Calculated properties

With HSE06, we obtain for O vacancy in amorphous ZrSiO4 (mean over sites) (remark: this method missed its lab check; a learned potential made the glass; only 3 of 6 sites gave a value) an unrelaxed charge transition level from E_VBM, +2 → +1 in the +2 geometry of 5.20 eV, a +2 → +1 charge transition level below the conduction band bottom, atoms fixed in the relaxed structure of charge state +2 of 0.28 eV, an unrelaxed charge transition level from E_VBM, +1 → 0 in the +1 geometry of 5.11 eV, a +1 → 0 charge transition level below the conduction band bottom, atoms fixed in the relaxed structure of charge state +1 of 0.38 eV, an unrelaxed charge transition level from E_VBM, -2 → -1 in the -2 geometry of 4.39 eV and a -2 → -1 charge transition level below the conduction band bottom, atoms fixed in the relaxed structure of charge state -2 of 1.26 eV.
Calculations on Li_{i} in a-O60Sr20Ti20 (mean over sites) with HSE06 (remark: this method missed its lab check; a learned potential made the glass; only 2 of 6 sites gave a value) yield an unrelaxed charge transition level from E_VBM, 0 → +1 in the 0 geometry of 2.71 eV and a 0 → +1 charge transition level below the conduction band bottom, atoms fixed in the relaxed structure of charge state 0 of 2.19 eV.
With HSE06, we obtain for Ga_{Al} in a-Al42.86O42.86N14.29 (mean over sites) (remark: this method missed its lab check in oxides; a learned potential made the glass) an unrelaxed charge transition level from E_VBM, -1 → 0 in the -1 geometry of 2.33 eV, a -1 → 0 charge transition level below the conduction band bottom, atoms fixed in the relaxed structure of charge state -1 of 2.25 eV, an unrelaxed charge transition level from E_VBM, -2 → -1 in the -2 geometry of 1.12 eV and a -2 → -1 charge transition level below the conduction band bottom, atoms fixed in the relaxed structure of charge state -2 of 3.43 eV.
With HSE06, we obtain for Cr_{Mg} in a-O60Si20Ca10Mg10 (mean over sites) (remark: this method missed its lab check; a learned potential made the glass; HSE06 spreads holes too much in silica; only 1 of 6 sites gave a value) an unrelaxed charge transition level from E_VBM, 0 → -1 in the 0 geometry of 6.27 eV and a 0 → -1 charge transition level below the conduction band bottom, atoms fixed in the relaxed structure of charge state 0 of -0.61 eV.
Calculations on Fe_{Ta} in a-O71.43Ta28.57 (mean over sites) with HSE06 (remark: this method missed its lab check; a learned potential made the glass) yield an unrelaxed charge transition level from E_VBM, 0 → -1 in the 0 geometry of 3.09 eV, a 0 → -1 charge transition level below the conduction band bottom, atoms fixed in the relaxed structure of charge state 0 of 1.80 eV, an unrelaxed charge transition level from E_VBM, -1 → -2 in the -1 geometry of 3.16 eV, a -1 → -2 charge transition level below the conduction band bottom, atoms fixed in the relaxed structure of charge state -1 of 1.72 eV, an unrelaxed charge transition level from E_VBM, -2 → -1 in the -2 geometry of 0.48 eV and a -2 → -1 charge transition level below the conduction band bottom, atoms fixed in the relaxed structure of charge state -2 of 4.41 eV.
With HSE06, we obtain for Au_{i} in a-N57.14Si42.86 (mean over sites) (remark: this method missed its lab check in oxides; a learned potential made the glass) an unrelaxed charge transition level from E_VBM, +2 → +1 in the +2 geometry of 0.93 eV, a +2 → +1 charge transition level below the conduction band bottom, atoms fixed in the relaxed structure of charge state +2 of 3.23 eV, an unrelaxed charge transition level from E_VBM, 0 → +1 in the 0 geometry of 0.78 eV and a 0 → +1 charge transition level below the conduction band bottom, atoms fixed in the relaxed structure of charge state 0 of 3.38 eV.
Calculations on C_{Sc} in a-O60Sc40 (mean over sites) with HSE06 (remark: this method missed its lab check; a learned potential made the glass; only 1 of 6 sites gave a value) yield an unrelaxed charge transition level from E_VBM, 0 → -1 in the 0 geometry of 5.26 eV and a 0 → -1 charge transition level below the conduction band bottom, atoms fixed in the relaxed structure of charge state 0 of 0.41 eV.
Calculations on Hᵢ in a-InGaZnO₄ (site average) with HSE06 (remark: this method missed its lab check; a learned potential made the glass; only 1 of 12 sites gave a value) yield an unrelaxed charge transition level from E_VBM, 0 → +1 in the 0 geometry of 2.11 eV and a 0 → +1 charge transition level below the conduction band bottom, atoms fixed in the relaxed structure of charge state 0 of 0.67 eV.